Computed values

Task: estimate the r2SCAN+rVV10 result for ordered Mg0.5Hg0.5Se (space group P3m1).
Answer: excess energy of the non-polar reference phase over the polar crystal 98.6 meV atom⁻¹